Computed values

According to r²SCAN+rVV10 with HSE06 band edges, Sb(Al) in AlIn3Sb4 (#215) has a (2+/+) charge transition level above the VBM of 0.29 eV, a (2+/+) charge transition level below the CBM of 0.55 eV, a (+/0) charge transition level above the VBM of 0.66 eV and a (+/0) charge transition level below the CBM of 0.18 eV.
According to r²SCAN with HSE06 band edges, H(i) in GaAuS2 (#9) (remark: further charges may be stable) has a (+/-) charge transition level above the VBM of 1.36 eV and a (+/-) charge transition level below the CBM of 0.79 eV.
At the HSE06 hybrid DFT level, In(Cd) in CdBeSi2P4 (#82) shows a (+/0) charge transition level above the VBM of 2.02 eV and a (+/0) charge transition level below the CBM of 0.04 eV.
At the DD-RSH-CAM level, V(Sn) in cubic antiperovskite SnCa3O (remark: further charges may be stable) shows a (2+/+) charge transition level above the VBM of 0.18 eV, a (2+/+) charge transition level below the CBM of 0.01 eV, a (+/0) charge transition level above the VBM of 0.19 eV and a (+/0) charge transition level below the CBM of 0.00 eV.
According to HSE06 hybrid DFT, Se(Si)–As(Si) in Si has a (+/0) charge transition level above the VBM of 0.99 eV and a (+/0) charge transition level below the CBM of 0.15 eV.
According to r2SCAN meta-GGA, V(Si)–Ti(Si) in 4H-SiC (#186) (remark: Ti_Si–v_Si(+1) can rearrange into a lower defect; Ti_Si–v_Si(0) can rearrange into a lower defect; Ti_Si–v_Si can rearrange into a lower defect) has a (+/0) charge transition level above the VBM of -0.18 eV.
According to r²SCAN with HSE06 band edges, Ga vacancy in InGa7N8 (Cm) (site 2a at 0.09 0 0.67) (remark: further charges may be stable) has a (3+/+) charge transition level above the VBM of 0.72 eV, a (3+/+) charge transition level below the CBM of 1.97 eV, a (+/-) charge transition level above the VBM of 1.06 eV, a (+/-) charge transition level below the CBM of 1.64 eV, a (2-/3-) charge transition level above the VBM of 2.16 eV and a (2-/3-) charge transition level below the CBM of 0.54 eV.
At the HSE06 hybrid DFT level, Cr(Bi) in Bi2Sr4O9 (#14) (site 4e at 0.33 0.51 0.84) (remark: further charges may be stable) shows a (+/0) charge transition level above the VBM of 1.38 eV and a (+/0) charge transition level below the CBM of 0.98 eV.
At the r²SCAN with HSE06 band edges level, Mg(Na) in ReNa3Rb2O6 (#12) (site 4h at 0 0.17 0.5) (remark: further charges may be stable) shows a (+/0) charge transition level above the VBM of 2.51 eV and a (+/0) charge transition level below the CBM of 1.03 eV.
According to DD-RSH-CAM, Sb on Te's site in rock-salt BaTe (Fm-3m) has a (3+/+) charge transition level above the VBM of 0.43 eV, a (3+/+) charge transition level below the CBM of 2.33 eV, a (+/0) charge transition level above the VBM of 0.47 eV, a (+/0) charge transition level below the CBM of 2.29 eV, a (0/-) charge transition level above the VBM of 1.14 eV and a (0/-) charge transition level below the CBM of 1.61 eV.
According to PBE0, H(i)–Ti(Si) in beta-Si3N4 (remark: some electrons of Ti_Si–H_i(-3) may be the host's own) has a (2-/3-) charge transition level above the VBM of 6.04 eV.
At the r2SCAN meta-GGA level, As on Si's site next to B on Si's site in α-quartz SiO2 (P3221) shows a (+/0) charge transition level above the VBM of 0.14 eV.
At the HSE06 hybrid DFT level, Al on Si's site in La2Si2O7 (C2/m) shows a (+/0) charge transition level above the VBM of 0.45 eV, a (+/0) charge transition level below the CBM of 5.77 eV, a (0/-) charge transition level above the VBM of 0.94 eV and a (0/-) charge transition level below the CBM of 5.28 eV.
According to HSE06 hybrid DFT, As(i) in beta-Ga2O3 (#12) (remark: further charges may be stable) has a (5+/3+) charge transition level above the VBM of 2.01 eV, a (5+/3+) charge transition level below the CBM of 2.19 eV, a (3+/+) charge transition level above the VBM of 2.83 eV and a (3+/+) charge transition level below the CBM of 1.38 eV.
According to HSE06 hybrid DFT, La(Ca) in SnCa2O4 (#74) (site 4e at 0 0.25 0.61) has a (+/0) charge transition level above the VBM of 3.68 eV and a (+/0) charge transition level below the CBM of 0.06 eV.
At the HSE06 hybrid DFT level, V(S) in LaKSiS4 (#11) (site 4f at 0.5 0.0 0.23) (remark: further charges may be stable; The perfect crystal gains by a distortion that a defect or a carrier set off in another calculation, so it is probably unstable at 0 K, and these numbers are for the undistorted form) shows a (2+/0) charge transition level above the VBM of 1.80 eV and a (2+/0) charge transition level below the CBM of 1.74 eV.
At the HSE06 hybrid DFT level, O(i) in Pr2(HPO3)3·H2O (#14) (remark: 4f levels left out) shows a (2+/+) charge transition level above the VBM of 0.04 eV, a (2+/+) charge transition level below the CBM of 7.39 eV, a (+/0) charge transition level above the VBM of 1.11 eV, a (+/0) charge transition level below the CBM of 6.32 eV, a (0/-) charge transition level above the VBM of 3.23 eV and a (0/-) charge transition level below the CBM of 4.20 eV.
At the r²SCAN with HSE06 band edges level, interstitial H in wurtzite BeTe (P63mc) shows a (+/-) charge transition level above the VBM of 0.67 eV and a (+/-) charge transition level below the CBM of 2.25 eV.
According to DD-RSH-CAM, As(Si) in KSi2P3 (#15) (site 8f at 0.22 0.44 0.63) has a (+/0) charge transition level above the VBM of 1.60 eV and a (+/0) charge transition level below the CBM of 0.30 eV.
At the HSE06 hybrid DFT level, V(F) in rutile MgF2 (#136) shows a (+/0) charge transition level above the VBM of 7.05 eV, a (+/0) charge transition level below the CBM of 2.42 eV, a (0/-) charge transition level above the VBM of 8.19 eV and a (0/-) charge transition level below the CBM of 1.28 eV.
According to DD-RSH-CAM, As vacancy in ZnAs2 (P43212) (site 8b at 0.0 0.98 0.87) has a (+/0) charge transition level above the VBM of 0.69 eV, a (+/0) charge transition level below the CBM of 1.04 eV, a (0/-) charge transition level above the VBM of 0.99 eV and a (0/-) charge transition level below the CBM of 0.74 eV.
At the HSE06 hybrid DFT level, F(O) in Sn2O3 (#148) (remark: further charges may be stable) shows a (+/-) charge transition level above the VBM of 1.86 eV and a (+/-) charge transition level below the CBM of 1.35 eV.
At the r²SCAN with HSE06 band edges level, V(Cu) in aktashite (Hg3Cu6As4S12) (site 9b at 0.03 0.6 0) shows a (0/-) charge transition level above the VBM of 0.04 eV and a (0/-) charge transition level below the CBM of 1.21 eV.
According to r2SCAN meta-GGA, V(N)–Si(Al) in AlN (remark: Si_Al–v_N(+4) may not be converged) has a (4+/2+) charge transition level above the VBM of -0.09 eV.